When MgCd5 (P-62m) is calculated with PBE (remark: doubtful: it includes the strain energy of another functional's geometry), the mixing energy relative to Cd and Mg in the P63/mmc structure is -40.61 meV atom⁻¹.